First-principles data

formula	symmetry	functional	remark	total spin moment [μB per formula unit]
Sc₂Zr₂Co₂In₅	P2/m, #10	DFT-r2SCAN	-	0.00
AgFeTiO4	Imma	DFT-r2SCAN	-	0.00
CsNbI₄Cl₂	Cm, #8	HSEsol	-	0.00
CeCuBi	F-43m, #216	DFT-PBE	another spin order may be lower	0.8
PtTiTe₃S	P3m1, #156	r²SCAN+D3(BJ)	-	0.18
RhTe2	R-3m	vdW-DF-cx	-	0.00
Fe₂Co₃Ga	P4/mmm, #123	DFT-PBEsol	another spin order may be lower	9.54
TaVCdBr₆	Cm, #8	DFT (LDA)	another spin order may be lower	0.88
Li₂MnWO₆	R3, #146	r²SCAN+U	-	0.00
CaYGa₂Si₂	P-6m2, #187	DFT-r2SCAN	-	0.00
FePd₉Ga₂	P4/mmm, #123	DFT-r2SCAN	the magnetic order is undecided	0.00
MnAu₆Cd₂	C2/m, #12	DFT (LDA)	not the ground state	4.11